Computed values

hybrid DFT (HSE06) gives GaY₂TlS₄ (R-3m) a cell volume V (hexagonal axes) of 603.6 Å³ and a number of atoms in the cell of 24.
DFT (r2SCAN) gives Sc4Co2NiZn (R-3m) a cell volume (hexagonal axes) of 381.3 Å³ and a number of atoms in the cell of 24.
DFT (PBEsol) gives GaAgSc₆C₂ (Fm-3m) a volume of the unit cell of 708.0 Å³ and a number of formula units Z of 4.
DFT (r2SCAN) predicts that AuIr₂La₄ (Pnma) has a unit cell volume of 815.9 Å³, a number of atoms in the cell of 28 and a volume per atom of 29.14 Å³.
DFT (r2SCAN) gives CuAl₂ (P-3m1) a conventional cell volume (3 atoms) of 42.75 Å³.
vdW-DF-cx gives CaMg3Zn (P21/m) (remark: doubtful: it relaxed to a cell whose proportions differ from the given one's by over 8%) a unit cell volume of 239.6 Å³ and a number of formula units Z of 2.
DFT (r2SCAN) gives Zr₂Sc₂N₃ (C2/m) a volume of the conventional unit cell of 189.6 Å³, a number of atoms in the cell of 14 and a volume per atom of 13.54 Å³.
r²SCAN+SOC gives Rh₃IrYCa (R3m) a cell volume V (hexagonal axes, 18 atoms) of 317.2 Å³ and a volume per atom of 17.62 Å³.
DFT (PBEsol) predicts that fcc Fe (Fm-3m) (remark: not the ground state) has a unit cell volume (4 atoms) of 39.72 Å³.
DFT (PBE) predicts that CaBeF4 (I41/amd) has a cell volume (24 atoms) of 300.2 Å³ and a volume per atom of 12.51 Å³.
r²SCAN+rVV10 gives Ba₃Sb₂ (I-42d) a cell volume of 3474 Å³ and a number of atoms in the cell of 80.
DFT (r2SCAN) gives CuAl2-type CuIn₂ a cell volume (Z = 4) of 235.0 Å³ and a volume per atom of 19.58 Å³.
DFT-LDA gives BiCl (C2/m) a volume of the conventional unit cell (Z = 8) of 465.6 Å³.
PET-OMat-S (machine-learned potential) predicts that HgCdSSe (P3m1) has a unit cell volume of 113.8 Å³ and a number of formula units Z of 1.
r²SCAN+rVV10 gives Hg₄SeS₃ (Pmn2₁) a unit cell volume of 422.9 Å³, a number of formula units Z of 2 and a volume per atom of 26.43 Å³.
DFT (r2SCAN) gives RuVAs (P4/nmm) a conventional cell volume (Z = 2) of 89.40 Å³ and a volume per atom of 14.90 Å³.